With DFT-r2SCAN, we obtain for Pd8PtAu3 [P-1] a Fermi-level DOS projected onto Pd 4d orbitals (per eV per Pd atom) of 1.26, a Fermi-level DOS projected onto Pt 5d orbitals (per eV per Pt atom) of 1.65 and a Fermi-level DOS projected onto Au 5d orbitals (per eV per Au atom) of 0.34.